1. SrGa₄ [I4/mmm]: r2SCAN cell volume V (Z = 2) 209.7 Å³
2. Cd3ZnSe2S2 [Pmm2]: PBE cell volume V 209.6 Å³, number of atoms in the cell 8, volume per atom 26.20 Å³
3. Ba₃Ni [Cmmm]: HSE06 unit-cell volume 406.0 Å³, number of formula units Z 2
4. C₁₈H₃₀N₄S₂ [P-1]: r²SCAN+rVV10 cell volume V 484.9 Å³, number of formula units Z 1
5. NbW [Imma]: PBEsol volume of the conventional unit cell 131.4 Å³, number of formula units Z 4
6. Sn₃SeS₅ [P3m1]: HSE06+D3(BJ) unit cell volume (9 atoms) 199.9 Å³
7. Ni₂Ge [P6₃/mmc]: r2SCAN unit-cell volume (Z = 2) 69.09 Å³
8. KTlSeS [Ima2]: MS-B86bl volume of the conventional unit cell 486.9 Å³, number of atoms in the cell 16
9. Dy4RhIn [F-43m]: r2SCAN unit cell volume (Z = 16) 2503 Å³, volume per atom 26.07 Å³
10. Li₄(PO₄)F [Cc]: r2SCAN unit-cell volume (Z = 4) 384.8 Å³
11. Gd3InO [P-4m2]: SevenNet-l3i5 (machine-learned potential) volume of the conventional unit cell 114.1 Å³, number of atoms in the cell 5
12. Li₆CS [P-6m2]: MACE-MPA-0 (machine-learned potential) cell volume (Z = 1) 96.43 Å³
13. MgSn₂TeO₆ [Fm-3m]: TPSS volume of the conventional unit cell 502.1 Å³, number of formula units Z 4
14. Ir₂Al₂Si [P-3m1]: r2SCAN volume of the unit cell 75.05 Å³, number of formula units Z 1
15. AuAgSn₈ [C222]: SevenNet-l3i5 (machine-learned potential) cell volume V (20 atoms) 529.8 Å³, volume per atom 26.49 Å³
16. LiSr₂MnN₄ [Cmc2₁]: r2SCAN cell volume V 442.2 Å³, number of formula units Z 4
17. CaMoO3 [Pnma]: PBEsol cell volume (20 atoms) 231.6 Å³
18. Cu4GaTaO8 [I-4m2]: PET-OMat-S (machine-learned potential) volume of the conventional unit cell 340.0 Å³, number of formula units Z 2
19. CaAgBi [Pnma]: r²SCAN+rVV10 unit cell volume 313.2 Å³, number of formula units Z 4, volume per atom 26.10 Å³
20. SrCa₂PbTeSe₃ [Pm]: r2SCAN cell volume 238.5 Å³, number of atoms in the cell 8
21. Cu₂ZnSnO₄ [C2/c]: r²SCAN+rVV10 volume of the conventional unit cell (32 atoms) 392.0 Å³, volume per atom 12.25 Å³
22. Y₆AgIn₅ [Cmmm]: MACE-MPA-0 (machine-learned potential) volume of the unit cell 635.4 Å³, number of atoms in the cell 24, volume per atom 26.47 Å³
23. CaO [Cmcm]: OFR2 cell volume V 235.4 Å³, number of formula units Z 8
24. Tl3AsS3 [R3m]: PBEsol conventional cell volume (hexagonal axes) 539.0 Å³, number of formula units Z 3